DFT results

Crystal & Space group & Theory & Formation energy [eV atom⁻¹] \\
\hline
hexagonal LiBeP & P6$_3$/mmc, No. 194 & TPSS & -0.08 \\